First-principles data

Y3Si5/InGaP2(110) | r2SCAN meta-GGA | interface energy: -0.18 J/m²
Ca2Sn3O8 in C2/m | r2SCAN meta-GGA | electron mass parallel to the b-axis: 0.33 m0 | electron mass 5° off the c-axis: 0.38 m0 | electron eff. mass (5° off the (100) normal): 0.44 m0
Mg/InGaAs2(110) | r2SCAN meta-GGA | interface energy: -0.80 J/m²
matlockite-type BaBrF in P4/nmm, at 300 K | r2SCAN+rVV10 | lattice contribution to the thermal conductivity: 3.0 W/m-K | monoisotopic lattice thermal conductivity: 3.0 W/m-K | phonon thermal conductivity for a grain size of 100 nm: 2.4 W/m-K | lattice thermal diffusivity: 1.9 mm²/s | constant-volume heat capacity: 1.59 MJ/(m³ K) | heat-capacity-weighted anharmonic phonon linewidth as a percentage of frequency: 2.0
Pt3Fe13 in Pm-3m, No. 221, (211) facet | r2SCAN meta-GGA | E_surf: 2.44 J/m²
NbHf3O8 in Cmmm, No. 65, -2% [001] uniaxial strain | DFT (PBEsol) | strain energy per atom: 2.431 meV per atom | longitudinal stress in uniaxial tension (+) or compression (−): -3.718 GPa
Mg35Mn4GeO40 in Cm | r2SCAN+U | largest atom-resolved magnetic moment: 4.19 Bohr magnetons | μ0M: 0.00 T | min(E_non-FM) − EFM: -54 meV per magnetic atom
Fe2PuSi2 in C2/m, No. 12 | r2SCAN meta-GGA | cell volume per atom: 15.8 Å³/atom
ordered Cd0.25Zn0.75S in P-43m, No. 215, sulfur interstitial | r2SCAN with HSE06 band edges | free-to-bound emission linewidth at 300 K (electron capture in charge state +1): 0.35 eV
AlCo4Fe in C2/m, No. 12 | phonons alone in PBEsol, with the spins held in order, at 300 K | phonon-limited electron mean free path at 300 K: 20.4 nm | electron-phonon resistivity ρe-ph at T = 300 K: 7.37 μΩ cm
Ag3KTe2 in C2/m, No. 12 | r2SCAN+rVV10 | EFG Vzz (K): 0.52 ×10²¹ V/m² | η of the EFG at K: 1 | magnitude of CQ(K): 0.759 MHz | maximum potassium nuclear quadrupole resonance (NQR) frequency: 0.438 MHz
indium(I) fluoride (InF) in Aem2, No. 39 | HSE06 hybrid DFT | theoretical energy gap: 1.59 eV
PtNi in C2/m, No. 12 | r2SCAN meta-GGA | Ni 3d orbital occupancy per atom: 8.7 | normalized first moment of the occupied Ni 3d projected density of states about EF: -2.12 eV | Pt 5d orbital occupancy per atom: 9.0 | normalized first moment of the occupied Pt 5d projected density of states about EF: -3.74 eV
Ta2NbRh9 in P4/mmm | r2SCAN meta-GGA | density of states at the Fermi level with spin-orbit coupling: 0.48 per eV per atom | cohesive energy with SOC: 6.35 eV per atom
BiBa2SbO6 in R-3, No. 148, bismuth-on-barium antisite defect, under the most favorable growth conditions for the defect | r2SCAN with HSE06 band edges (remark: further charges may be stable) | defect formation energy of the 0 charge state for EF at the valence band edge: 1.42 eV
AlAgPd2 in P4/mmm, No. 123 | r2SCAN meta-GGA | resistivity ρ at 300 K: 4.7 μΩ cm
C12H26N6O8 in P-1, No. 2 | HSE06 hybrid DFT | theoretical energy gap: 6.58 eV
Ti2CaBa3O8 in P-3m1, No. 164 | r2SCAN meta-GGA | Ba 5p orbital occupancy per atom: 5.9 | occupied Ba 5p band centre relative to the VBM: -10.46 eV | Ti 3d orbital occupancy per atom: 2.2 | occupied Ti 3d band centre relative to the VBM: -1.87 eV | O 2p orbital occupancy per atom: 5.1 | occupied O 2p band centre relative to the VBM: -1.21 eV
TiVO4 in Cm | r2SCAN+U | bulk modulus divided by modulus of rigidity: 2.79 | longitudinal sound velocity: 8.05 km s⁻¹ | transverse sound velocity: 3.96 km s⁻¹ | average sound velocity: 4.45 km s⁻¹ | Debye temperature: 591 K | minimum lattice thermal conductivity: 1.8 W/m-K
Bi3NbO7 in P-1 | a fit to the RPA's screening (on r2SCAN's bands) | reciprocal screening length: 1.30 Å⁻¹
ZrRuRhZn in Pmmm | r2SCAN meta-GGA | Zn 3d orbital occupancy per atom: 9.9 | normalized first moment of the occupied Zn 3d projected density of states about EF: -6.82 eV
WNbSiP in Imm2, No. 44 | TM | cell volume per atom: 15.2 Å³/atom
InAgSc in P6_3/mmc, No. 194 | r2SCAN meta-GGA | minimum Ag–In interatomic distance: 2.74 angstrom | minimum Sc–Ag interatomic distance: 3.17 angstrom
Bi2SrO6 in P-31m, No. 162 | r2SCAN+rVV10 | formation energy per atom: -1.55 eV per atom